Simulation summary

[DFT-r2SCAN] CsCr3O8 (C2/m, No. 12): cell volume = 397.7 Å³, number of formula units Z = 2
[PBEsol+U] Cu2MnSiSe2Te2 (Fmm2): unit cell volume (32 atoms) = 772.3 Å³, volume per atom = 24.14 Å³
[DFT-r2SCAN] Mg4PdAl (I422, No. 97): volume of the conventional unit cell (12 atoms) = 234.5 Å³, volume per atom = 19.54 Å³
[DFT-r2SCAN] NbO-type molybdenum mononitride: cell volume (6 atoms) = 68.64 Å³, volume per atom = 11.44 Å³
[r2SCAN+rVV10] rhombohedral dibismuth tritelluride (R-3m, No. 166): volume of the unit cell (hexagonal axes) = 532.2 Å³, number of formula units Z = 3
[DFT-r2SCAN] rock salt yttrium monoarsenide: unit cell volume = 197.7 Å³, number of formula units Z = 4, volume per atom = 24.71 Å³
[DFT-r2SCAN] Sm3Cu4Ge4 (Immm, No. 71): conventional cell volume (Z = 2) = 400.0 Å³, volume per atom = 18.18 Å³
[DFT-PBEsol] Cu2MgWO6 (R3, No. 146): unit cell volume (hexagonal axes) = 312.1 Å³, number of atoms in the cell = 30
[SevenNet-l3i5 (machine-learned potential)] Zr3GaO (Cmcm) (remark: doubtful: it relaxed to a cell whose proportions differ from the given one's by over 8%): volume of the conventional unit cell = 353.0 Å³, number of atoms in the cell = 20
[MACE-MPA-0 (machine-learned potential)] wurtzite aluminium arsenide: unit cell volume (Z = 2) = 94.04 Å³
[PET-OMat-S (machine-learned potential)] VAuNi4 (F-43m, No. 216): unit cell volume (24 atoms) = 294.1 Å³
[CHGNet 0.3.0+D3(BJ) (machine-learned potential)] Ge3HfO8 (P2/m): cell volume (Z = 1) = 123.8 Å³